DFT results

Ba3BiO (Pm-3m); DFT-PBEsol; cell volume V 154.5 Å³; number of formula units Z 1